DFT results

Task: estimate the r2SCAN meta-GGA result for Sc3Zr3In2 (Pmmm).
Answer: plasma frequency 2.16 eV, rms Fermi velocity 2.38 ×10⁵ m/s, resistivity times mean free path 27.5 ×10⁻¹⁶ Ω m², lowest plasma frequency 1.69 eV, highest plasma frequency 2.41 eV and resistivity times mean free path along best axis 21.9 ×10⁻¹⁶ Ω m²

Task: estimate the r2SCAN meta-GGA result for GaV3O9 (C2/c).
Answer: static dielectric constant 9.7

Q: What does r2SCAN+U give for K4LiPu3O8 (C2/m)?
A: The net spin moment (with spin-orbit coupling) is 4.85 μB per formula unit.

Task: estimate the r2SCAN+SOC result for electrons in Mg2C3 (Pnnm).
Answer: Seebeck coefficient at 900 K (doping 1e+18 per cm³) -634 μV/K, Seebeck coefficient at 900 K (doping 1e+19 per cm³) -436 μV/K, Seebeck coefficient at 900 K (doping 1e+20 per cm³) -244 μV/K and Seebeck coefficient at 900 K (doping 1e+21 per cm³) -90 μV/K

Task: estimate the r2SCAN meta-GGA result for tetragonal PdMnP (P4/nmm).
Answer: log moment slope with log volume 1.56 and hydrostatic bulk modulus 151 GPa

Q: What does DFT (PBEsol) give for monoclinic ZnMg2N2 (C2/m)?
A: The lowest optical phonon at the zone centre (negative if imaginary) is 106.8 cm⁻¹.

Task: estimate the r2SCAN+SOC result for tetragonal AgPt4MgSb (P4/mmm).
Answer: formation energy -0.40 eV per atom

Task: estimate the r2SCAN meta-GGA result for omega-Ti.
Answer: strongest Raman line 187 cm-1